First-principles data

Within r2SCAN, Sm₃Ru₂Ge₄ [C2/m, monoclinic] is found to have a shear modulus of 52.9 GPa, a Young's modulus of 136 GPa, a Poisson ratio of 0.28, a density of 8.45 g/cm³, a hydrostatic bulk modulus of 104 GPa and a universal anisotropy index of 0.81.
YMg₂Rh₄Sn [R3̄m, rhombohedral] was studied in r2SCAN, where its shear modulus equals 66.4 GPa, its Young's modulus equals 172 GPa, its Poisson ratio equals 0.29, its density equals 8.43 g/cm³, its hydrostatic bulk modulus equals 139 GPa and its universal anisotropy index equals 0.02.